Within r2SCAN+rVV10, orthorhombic SiSe [Pmna] is found to have a unit cell volume (8 atoms) of 212.3 Å³.
Within LC-ωPBE, Rb2VF4 [I4/mmm] is found to have a cell volume V (Z = 2) of 245.8 Å³.
cubic In5MgO8 [F-43m] was studied in r2SCAN+D4, where its volume of the conventional unit cell (56 atoms) equals 751.9 Å³.
Within r²SCAN, SrBi2S6 [P-31m] is found to have a volume of the conventional unit cell (Z = 1) of 253.5 Å³.
tetragonal SnAu14Mn [P4/mmm] was studied in PBEsol, where its unit cell volume (Z = 1) equals 275.2 Å³ and its volume per atom equals 17.20 Å³.
monoclinic Cu3NiLa3 [C2/m] was studied in r²SCAN, where its cell volume equals 636.9 Å³ and its number of atoms in the cell equals 28.
Within r2SCAN+rVV10, monoclinic Lu2YbTe4 [Cm] is found to have a unit cell volume (14 atoms) of 447.2 Å³ and a volume per atom of 31.94 Å³.
hexagonal InK2 [P6/mmm] was studied in PBEsol, where its unit-cell volume equals 117.0 Å³ and its number of formula units Z equals 1.
Within LAK, Al2MgO4 spinel [Fd-3m] is found to have a volume of the unit cell of 531.4 Å³ and a number of atoms in the cell of 56.
rhombohedral Zr2LaNaO6 [R3] was studied in r2SCAN-L, where its volume of the unit cell (hexagonal axes, 30 atoms) equals 407.9 Å³.
Within r²SCAN, monoclinic Ni4LaCsAs4 [C2/m] is found to have a volume of the unit cell (20 atoms) of 393.0 Å³.
Ta4NiPd5 [Cmmm] was studied in HSE12, where its volume of the unit cell (Z = 2) equals 308.6 Å³.
orthorhombic Ge2Si3C7 [Amm2] was studied in rev-vdW-DF2, where its cell volume V equals 321.1 Å³ and its number of atoms in the cell equals 24.
monoclinic La2ONAt [C2/m] was studied in r2SCAN+rVV10, where its unit-cell volume equals 494.6 Å³ and its number of formula units Z equals 4.
rhombohedral CuPd6Ba2P [R-3m] was studied in r²SCAN, where its volume of the conventional unit cell (hexagonal axes, Z = 3) equals 617.8 Å³.
cubic MgOsYSc [F-43m] was studied in r²SCAN, where its cell volume equals 325.3 Å³ and its number of atoms in the cell equals 16.